Simulation summary

GeSe [No. 166] / rVV10 / unit cell volume (hexagonal axes, 12 atoms): 294.5 Å³
IrAuIn4 [No. 123] / r²SCAN / unit cell volume (Z = 1): 134.3 Å³